Simulation summary

monoclinic Ca8PdAg2 (space group C2/m, monoclinic)
functional: DFT-r2SCAN
cell volume V: 689.5 Å³
number of atoms in the cell: 22

trigonal GaAl3N2As2 (space group P3m1, trigonal)
functional: DFT-r2SCAN
cell volume V: 129.8 Å³
number of formula units Z: 1

cubic Li4Hg3Sn (space group Im-3m, cubic)
functional: DFT-r2SCAN
cell volume V: 293.6 Å³
number of formula units Z: 2

hexagonal WV2C2Si (space group P6_3/mmc, hexagonal)
functional: DFT (LDA)
cell volume V (Z = 2): 129.2 Å³
volume per atom: 10.77 Å³

orthorhombic Sr6Ga3O (space group Cmc2_1, orthorhombic)
functional: DFT-r2SCAN
cell volume V: 1397 Å³
number of formula units Z: 4
volume per atom: 34.93 Å³

cubic TiLi2Al (space group Fm-3m, cubic)
functional: DFT-PBE
cell volume V (Z = 4): 237.9 Å³

monoclinic K2LiTlI4 (space group P2/m, monoclinic)
functional: PET-OMat-S (machine-learned potential)
cell volume V: 333.6 Å³
number of atoms in the cell: 8

rhombohedral In4AlNSb4 (space group R3m, rhombohedral)
functional: PET-OMAD-S (machine-learned potential)
cell volume V (hexagonal axes): 875.3 Å³
number of formula units Z: 3

orthorhombic CaBeBr4 (space group Cmcm, orthorhombic)
functional: rev-vdW-DF2
cell volume V: 690.0 Å³
number of formula units Z: 4

monoclinic La2Mg3Ga2 (space group C2/m, monoclinic)
functional: DFT-r2SCAN
cell volume V: 357.3 Å³
number of atoms in the cell: 14

orthorhombic Ti2In (space group Cmcm, orthorhombic)
functional: DFT-r2SCAN
cell volume V (12 atoms): 220.7 Å³

HfPd3In2 (space group Cmmm)
functional: DFT-r2SCAN
cell volume V (24 atoms): 427.0 Å³

trigonal Ga5BN4Sb2 (space group P3m1, trigonal)
functional: PET-OMAD-S (machine-learned potential)
cell volume V (Z = 1): 178.8 Å³

RaRu2P2 (space group I4/mmm)
functional: DFT-r2SCAN
cell volume V: 206.9 Å³
number of formula units Z: 2

orthorhombic Ta16Au3C8Sb3 (space group Imm2, orthorhombic)
functional: DFT-r2SCAN
cell volume V (60 atoms): 909.0 Å³

monoclinic Fe3PtPdNi (space group Pm, monoclinic)
functional: DFT-PBEsol
cell volume V: 75.02 Å³
number of formula units Z: 1

trigonal NiMo2 (space group P-3m1, trigonal)
functional: SevenNet-0 (machine-learned potential)
cell volume V (Z = 1): 43.30 Å³

orthorhombic Co3Ni2Si10 (space group Immm, orthorhombic)
functional: GFN1-xTB (tight binding)
cell volume V: 421.8 Å³
number of atoms in the cell: 30

hexagonal Zr3ZnGa3Ge2 (space group P-62m, hexagonal)
functional: MACE-MPA-0 (machine-learned potential)
cell volume V: 159.5 Å³
number of atoms in the cell: 9

Rh2ZnNiBi8 (space group I4/mmm)
functional: DFT-HSE06
cell volume V (Z = 2): 605.7 Å³
volume per atom: 25.24 Å³

tetragonal GeS2 (germanium disulphide) (space group I4_1/amd, tetragonal)
functional: DFT (LDA)
cell volume V (Z = 4): 235.2 Å³

orthorhombic KLiZnCl4 (space group I222, orthorhombic)
functional: r²SCANh
cell volume V: 366.5 Å³
number of formula units Z: 2

rhombohedral Th13Co8Au6Pb13 (space group R3, rhombohedral)
functional: DFT-r2SCAN
cell volume V (hexagonal axes): 3044 Å³
number of formula units Z: 3

ThCr2Si2-type BaRh2As2
functional: r²SCAN+rVV10
cell volume V: 210.7 Å³
number of formula units Z: 2